Compound & Space group & Functional & Result \\
\hline
tetragonal LaZnSbO & P4/nmm & DFT-r2SCAN & volume of the conventional unit cell (Z = 2) 171.6 Å³; volume per atom 21.45 Å³ \\
cubic CaCl₂ & Fm3̄m & DFT (LDA) & volume of the conventional unit cell (12 atoms) 281.9 Å³ \\
monoclinic Sc₂Cr₄Ge₃C₃ & C2/c & DFT-r2SCAN & volume of the conventional unit cell 615.8 Å³; number of atoms in the cell 48; volume per atom 12.83 Å³ \\
orthorhombic Hf₂RuSi₂ & Immm & DFT-PBEsol & volume of the conventional unit cell 160.0 Å³; number of formula units Z 2 \\
tetragonal SrScPt₂Zn & I4̄m2 & DFT-r2SCAN & volume of the conventional unit cell (10 atoms) 211.9 Å³ \\
tetragonal Ga₄PN₂Sb & I4̄2m & DFT-r2SCAN & volume of the conventional unit cell (16 atoms) 274.5 Å³ \\
rhombohedral NaCaTa₂O₆ & R32 & DFT-r2SCAN & volume of the conventional unit cell (hexagonal axes, 30 atoms) 363.0 Å³ \\
orthorhombic ScPb₂NbO₆ & Pmm2 & DFT-PBE & volume of the conventional unit cell (10 atoms) 144.2 Å³ \\
rhombohedral InSe & - & PET-OMat-S+D3(BJ) (machine-learned potential) & volume of the conventional unit cell (hexagonal axes, Z = 6) 351.5 Å³ \\
Ir5Ge7 & I4mm & DFT-r2SCAN & volume of the conventional unit cell 395.5 Å³; number of atoms in the cell 24 \\
rhombohedral SnSi₃ & R3m & DFT-r2SCAN & volume of the conventional unit cell (hexagonal axes) 281.8 Å³; number of formula units Z 3 \\
SrTa2O6 & Pnma & r2SCAN+rVV10 & volume of the conventional unit cell 469.4 Å³; number of formula units Z 4 \\
Sr2SiO3(CO3) & P21 & DFT-r2SCAN & volume of the conventional unit cell 272.8 Å³; number of formula units Z 2 \\
orthorhombic Tb₄Ni₁₃B₄ & Cmmm & DFT-PBE & volume of the conventional unit cell 564.9 Å³; number of formula units Z 2; volume per atom 13.45 Å³ \\
tetragonal Li₂ScGaTe₄ & I4̄ & SCAN+rVV10 & volume of the conventional unit cell (16 atoms) 504.1 Å³; volume per atom 31.51 Å³ \\
monoclinic YZr₂Pt₂AuSb₄ & Cc & DFT-r2SCAN & volume of the conventional unit cell (Z = 4) 883.6 Å³ \\
cubic ErNi₄In & F4̄3m & MACE-MPA-0 (machine-learned potential) & volume of the conventional unit cell 348.2 Å³; number of atoms in the cell 24 \\
BeHg2Zn2Te5 & R3m & PET-MAD-S 1.6 (machine-learned potential) & volume of the conventional unit cell (hexagonal axes, Z = 3) 900.4 Å³ \\
1T-HfSe2 & P-3m1 & r2SCAN+rVV10 & volume of the conventional unit cell (3 atoms) 75.66 Å³ \\
tetragonal Ba₂NbSnO₆ & P4/mmm & DFT-PBEsol & volume of the conventional unit cell (Z = 1) 143.1 Å³; volume per atom 14.31 Å³ \\
tetragonal LiGaSe₂ & I4/mcm & HSE06+D3 & volume of the conventional unit cell (Z = 4) 314.6 Å³; volume per atom 19.66 Å³ \\
triclinic Sn₄SeS₃ & P1̄ & r2SCAN+rVV10 & volume of the conventional unit cell 404.3 Å³; number of atoms in the cell 16 \\
monoclinic CrV₂Te₄ & Cm & DFT-PBEsol & volume of the conventional unit cell 294.8 Å³; number of atoms in the cell 14 \\
monoclinic AgCu & P2₁/m & DFT-r2SCAN & volume of the conventional unit cell (Z = 4) 115.6 Å³ \\
orthorhombic KRbF₄ & Cmmm & DFT-r2SCAN & volume of the conventional unit cell 210.8 Å³; number of formula units Z 2 \\
rhombohedral NaYIn₂Br₆ & R3 & DFT-PBEsol & volume of the conventional unit cell (hexagonal axes, 30 atoms) 1006 Å³; volume per atom 33.53 Å³ \\
orthorhombic LuFeSi & Pnma & DFT-r2SCAN & volume of the conventional unit cell (12 atoms) 200.9 Å³ \\
hexagonal PtB & P6₃/mmc & DFT-PBE & volume of the conventional unit cell (4 atoms) 44.60 Å³ \\
kyanite (Al₂SiO₅) & P1̄ & DFT-r2SCAN & volume of the conventional unit cell 293.4 Å³; number of formula units Z 4; volume per atom 9.170 Å³ \\
tetragonal CdZn₃S₄ & P4̄m2 & DFT-r2SCAN & volume of the conventional unit cell 167.2 Å³; number of formula units Z 1 \\
tetragonal TiV₂Mn₄Ga & I4/mmm & DFT-r2SCAN & volume of the conventional unit cell (16 atoms) 212.0 Å³ \\
monoclinic Y₆ScAlN₈ & C2/m & DFT (LDA) & volume of the conventional unit cell 412.1 Å³; number of formula units Z 2 \\